First-principles data

formula & symmetry & case & theory & remark & result \\
\hline
monoclinic gallium sesquioxide & - & Be–N defect pair (Be$_{Ga}$–N$_{O}$) & DFT-HSE06 & Be_Ga–N_O(+2) has rearranged away from the named sites; the host may rearrange around Be_Ga–N_O(+2); another spin is within 0.1 eV & net spin moment (charge +2) 2 μB \\
monoclinic hafnium(IV) oxide & - & In–Y defect pair (In$_{Hf}$–Y$_{Hf}$) & DFT-HSE06 & - & net spin moment (charge -2) 0 μB \\
ordered Hf$_{0.5}$Zr$_{0.5}$O$_2$ & Pc, monoclinic & Al–Mg defect pair (Al$_{Hf}$–Mg$_{Hf}$), modeled as an ordered alloy & DFT-HSE06 & the host may rearrange around Al_Hf–Mg_Hf(-1) & net spin moment (charge -1) 0 μB \\
diamond cubic elemental silicon & - & Au–Si defect pair (Au$_{Si}$–Si$_{i}$) & DFT-HSE06 & - & net spin moment (charge -1) 0 μB \\